| Compound | Space group | Method | Result |
|---|---|---|---|
| Gd2O3 | Ia-3 | RPBE | cell volume V (Z = 16) 1313 Å³ |
| SnGeO₄ | I4₁md | r2SCAN+rVV10 | volume of the unit cell (24 atoms) 255.2 Å³ |
| Na2RaSnSe4 | I-42m | mBEEF | cell volume 500.8 Å³; number of atoms in the cell 16 |
| Pb2(BO3)F | P63/m | DFT (r2SCAN) | unit cell volume 675.4 Å³; number of atoms in the cell 42; volume per atom 16.08 Å³ |